Calculations on Rb2AlS2I [No. 66] with HSEsol yield a magnetic moment of 0.00 μB per formula unit.
Calculations on SrEuPd2As2 [Imm2] with HISS (remark: another spin order may be lower) yield a magnetic moment of 6.92 μB per formula unit.
Calculations on BaRh4P12 [No. 204] with DFT-PBE yield a magnetic moment of 0.00 μB per formula unit.
With DFT-r2SCAN, we obtain for V5Cr2Hg2 [I4/mmm] a magnetic moment of 2.13 μB per formula unit.
With DFT-r2SCAN, we obtain for Nb3W2Mo4 [P-3m1] a magnetic moment of 0.00 μB per formula unit.
Calculations on monoclinic manganese metavanadate with r2SCAN+U yield a magnetic moment of 5.00 μB per formula unit.
Calculations on SnVSbO6 [P42nm] with r2SCAN+U yield a magnetic moment of 0.00 μB per formula unit.
With DFT-r2SCAN, we obtain for Lu2Mn3Si5 [P4/mnc] (remark: the magnetic order is undecided) a magnetic moment of 1.66 μB per formula unit.
With r2SCAN+U+rVV10, we obtain for TlAgMnCl5 [No. 2] a magnetic moment of 0.00 μB per formula unit.
With r2SCAN+U+rVV10, we obtain for Ti5Sn3F30 [No. 1] a magnetic moment of 0.00 μB per formula unit.
Calculations on CdSb2 [No. 98] with DFT-r2SCAN yield a magnetic moment of 0.00 μB per formula unit.
Calculations on EuIn2Si2 [No. 99] with PW91 (remark: another spin order may be lower) yield a magnetic moment of 7.00 μB per formula unit.
Calculations on MnFe2Co [No. 44] with DFT-PBE (remark: another spin order may be lower) yield a magnetic moment of 8.14 μB per formula unit.
Calculations on Ba15CaO4F24 [Cm] with DFT-r2SCAN yield a magnetic moment of 0.00 μB per formula unit.
With DFT-PBEsol, we obtain for FeAs [P63/mmc] (remark: not the ground state) a magnetic moment of 1.03 μB per formula unit.
With DFT-r2SCAN, we obtain for CePuAl4 [No. 216] a magnetic moment of 6.93 μB per formula unit.